Calculated properties

Task: estimate the r2SCAN+rVV10 result for CaPb2P2 (space group P6_3/mmc).
Answer: unit-cell volume 294.9 Å³ and number of formula units Z 2

Q: What does DFT-r2SCAN give for Mn2FeZnN (space group P4/mmm)?
A: The unit cell volume (5 atoms) is 59.20 Å³.

Q: What does r2SCAN+rVV10 give for Cu3Te4Cl3 (space group C2221)?
A: The cell volume V is 1093 Å³, the number of atoms in the cell is 40 and the volume per atom is 27.32 Å³.

Task: estimate the rev-vdW-DF2 result for BaCu2S2 (space group P-3m1).
Answer: unit cell volume 101.0 Å³ and number of atoms in the cell 5

Q: What does r2SCAN+rVV10 give for Bi3SbTe6 (space group P21/m)?
A: The volume of the conventional unit cell is 711.8 Å³ and the number of formula units Z is 2.

Q: What does PBE+D3(BJ) give for NbSnTe4 (space group P3m1)?
A: The unit cell volume is 168.1 Å³ and the number of atoms in the cell is 6.

Q: What does DFT-PBEsol give for Mg2Cd4S5Se (space group Pmm2)?
A: The cell volume V (Z = 1) is 233.5 Å³ and the volume per atom is 19.46 Å³.

Task: estimate the DFT-PBEsol result for BaSc2HfO6 (space group P4/mmm).
Answer: cell volume V (Z = 1) 126.4 Å³